Calculations on Ca₅Sn₂S₈ (Immm) with r2SCAN yield a unit cell volume of 740.1 Å³ and a number of formula units Z of 2.